Calculated properties

Compound & Symmetry & expt. & Theory & Remark & Formation energy [eV per atom] \\
\hline
YIr$_2$GaB & Cmcm & - & r²SCAN & - & -0.8 \\
LiYPaS$_4$ & Imma & - & r2SCAN+rVV10 & - & -2.0 \\
NaI·H2O & Pmma & - & r2SCAN+rVV10 & - & -1.2 \\
HfMn$_4$P$_2$ & P4$_2$/mnm & - & r²SCAN & - & -0.6 \\
cobalt(II) chloride (CoCl$_2$) & Fm-3m & CoCl2 (R-3m): formation enthalpy = -1.1116 eV/atom (298 K) & RPA@r2SCAN & not the ground state & -0.6 \\
sulphur (S) & P2$_1$2$_1$2 & S (monoclinic β, P21/c): formation enthalpy = 0.3 kJ/mol (relative to rhombic sulfur) & rev-vdW-DF2 & - & 0.0 \\
Sc4PtAg2Ga & R-3m & - & vdW-DF-cx & doubtful: it includes the strain energy of another functional's geometry & -0.7 \\
Pb$_6$S$_5$Te & C2/m & - & GGA-PBEsol & - & -0.5 \\
Sr$_3$ZrO$_5$ & P2$_1$ & - & r²SCAN & - & -3.2 \\
Y6Ge2Te3Se & C2 & - & GGA-PBEsol & - & -1.4 \\
CsCeS$_2$ & P6$_3$/mmc & - & r2SCAN+rVV10 & - & -2.1 \\
Ba$_3$ScRhBi$_4$ & I2$_1$2$_1$2$_1$ & - & r²SCAN & - & -0.7 \\